| Compound | Symmetry | System | Theory | Remark | Result |
|---|---|---|---|---|---|
| Sr2C3 | Fdd2, orthorhombic | (010)-oriented surface, outermost layer Sr, subsurface C, from the bulk band edges | DFT-HSE06 | - | surface electron affinity 0.67 eV |
| Zr2Cu3Zn4 | Fmmm, orthorhombic | - | DFT-r2SCAN | - | absorption of a small sphere in water (400 to 700 nm) 15 μm²/μm³; absorption of a small sphere in water (700 to 1350 nm) 3.8 μm²/μm³ |
| Ac3Si2S8I | C2/c, monoclinic | N atom occupying a S lattice site, Wyckoff position 8f (0.15, 0.1, 0.85) | DFT-HSE06 | further charges may be stable | transition level above valence band (0/-1) 0.65 eV; transition level below conduction band (0/-1) 3.36 eV |
| FeAl6 (111) [Cmcm] on top of osmium monosilicide (110) [P2_13] | - | - | r2SCAN+rVV10 | this method failed a lab check: work of separation | work of separation 3.28 J/m² |
| Ca5AgZn2 | I4/mcm, tetragonal | - | DFT-r2SCAN | - | electrons outside the atoms per formula unit 0.03 |
| EuY(BO3)2 | R-3, rhombohedral | - | DFT-r2SCAN | - | hole mass (in the ab plane) 2.0 m_e; hole mass (along c) 2.5 m_e |
| SrTeO3·H2O | P2_1/c, monoclinic | (010)-oriented surface, outermost layer O, subsurface Te | r2SCAN+rVV10 | - | filled surface states above valence top 0.20 eV; tensile surface stress averaged over directions 0.5 N/m |
| Ca2Pt3Ga5 | Ibam, orthorhombic | - | DFT-r2SCAN | - | permittivity at 633 nm (ε1) -4.8; permittivity at 633 nm (ε2) 16 |